First-principles data

[HSE06] SrNi(SeO4)2 in R-3: largest sphere-integrated Ni moment magnitude = 1.75 μ_B
[r2SCAN+rVV10] β-MoTe2(001) on top of Sc5Si3(10-11): ideal work of separation (W_sep) = 1.38 J/m², d_min (film–substrate) = 2.63 angstrom, V_CPD = 1.37 eV
[r²SCAN] Gd2PuO6 in Immm, Gd-155 Mossbauer data: Gd isomer shift relative to the SmPd3 source = 0.55 mm/s, Gd quadrupole coupling constant = 2.38 mm/s, gadolinium electric field gradient (Vzz) = 5.40 ×10²¹ V/m², Gd-site field-gradient asymmetry parameter = 0.40
[r2SCAN+rVV10] Y2IrSe5 in C2/m: crystallographic density Dx = 7.24 g/cm3, energy above the convex hull of competing phases = 34 meV atom⁻¹, cohesive energy = 5.21 eV/atom
[r²SCAN] ScZr2Ru4Ga in R-3m, Ru-99 Mossbauer data: ⟨δ⟩ relative to Ru metal = -0.26 mm/s
[rVV10] Ge2SSe3 in Cm, -2.4% biaxial strain in the (001) plane: volume = 27.5 Å³/atom
[HSE06] amorphous O63.64Zr18.18Al18.18, As(Al) center (remark: this method failed its lab check; a learned potential made the glass): standard deviation of the (+2/+1) trap level above EV among sites = 0.44 eV, standard deviation of the (+1/0) trap level above EV among sites = 0.35 eV, standard deviation of the (0/-1) trap level above EV among sites = 0.46 eV, standard deviation of the (+2/0) trap level above EV among sites = 0.24 eV
[r2SCAN+rVV10] Ca3GaP in Pnma: ⟨V_Bader⟩(Ca) = 16.0 Å^3, ⟨V_Bader⟩(Ga) = 47.4 Å^3, ⟨V_Bader⟩(P) = 41.0 Å^3
[HSE06] SnO(SO4) in C2/c: ion-clamped dielectric constant = 2.81, optical refractive index = 1.68, Δn = 0.066, reflectivity below the band gap = 0.064, electronic polarizability volume = 8.30 Å³ per formula unit
[r2SCAN+rVV10] B2SeS2 in I-4: crystallographic density Dx = 2.79 g/cm3, energy above the convex hull of competing phases = -8 meV atom⁻¹, cohesive energy = 4.69 eV/atom
[r²SCAN] Sr2ScRh4As3 in P-4m2: Sc quadrupolar coupling constant CQ (absolute value) = 11.6 MHz, highest-frequency Sc NQR line = 2.49 MHz
[r2SCAN+rVV10] amorphous Ge11As9P12Se68 (at.%) (remark: a learned potential made the glass; its conductivities tend to be high): κ_min (Cahill-Pohl, 300 K) = 0.28 W m-1 K-1, κ_min (Cahill-Pohl, high-T limit) = 0.28 W m-1 K-1, speed of sound (longitudinal) = 2.30 km s⁻¹, transverse sound speed cT = 1.25 km s⁻¹
[r2SCAN+rVV10] LiC5H3O2N4·2H2O in P1 (remark: without LO-TO splitting): top zone-centre optical mode = 3458 cm-1
[MS-PBEl] CaIrRhO6 in P312: magnetic moment = 0.23 μ_B/atom
[r2SCAN+rVV10 with HSE06 band edges] Si(100) covered by CuBr(110), lattice match 4: valence band offset of CuBr with respect to Si = -0.636 eV, conduction band offset of CuBr with respect to Si = 0.436 eV
[r²SCAN] Ru3Si in P4/mmm: ⟨V_Bader⟩(Ru) = 14.4 Å^3, ⟨V_Bader⟩(Si) = 8.7 Å^3
[MACE-MPA-0+D3(BJ) (machine-learned potential)] SrCa2TeO6 in R-3: bulk modulus B0 = 106 GPa
[r²SCAN] ScMo3B4 in Amm2: interband ε2 at 0.5 eV = 54, interband ε2 at 0.75 eV = 43, interband ε2 at 1 eV = 52, interband ε2 at 1.25 eV = 42, interband ε2 at 1.5 eV = 30, interband ε2 at 2 eV = 25
[WC] Sn2SSe in I41/amd, at 2 GPa: lowest Γ-point phonon frequency excluding acoustic modes (imaginary reported as negative) = 49.42 cm-1
[r²SCAN] SrCoAl2 in Cmcm: resistivity–mean free path product along the worst axis = 105 ×10⁻¹⁶ Ω m²
[PET-OMat-S (machine-learned potential)] Ba2TlP2 in Cmc21 (remark: without LO-TO splitting): top zone-centre optical mode = 202 cm-1
[r²SCAN] Sr2GdOsO6 in P2_1/c: conduction-band effective mass = 0.84 m₀
[r²SCAN] ScHfRuZn in P4mm: computed E_gap = 0.00 eV
[r²SCAN] CaRhZn in Imma: DOS(EF) = 0.47 per eV per atom